DFT results

r2SCAN meta-GGA run on ZnO [R3m] finished: largest squared electromechanical coupling factor for thickness-shear vibration = 12.9 %, maximum effective transverse piezoelectric coefficient e31,f = 1.10 C m⁻², max. energy harvesting FoM = 13.6 GPa
r2SCAN meta-GGA run on gamma-PbGe₄O₉ finished: largest squared electromechanical coupling factor for thickness-shear vibration = 18.4 %, maximum effective transverse piezoelectric coefficient e31,f = 1.31 C m⁻², max. energy harvesting FoM = 10.9 GPa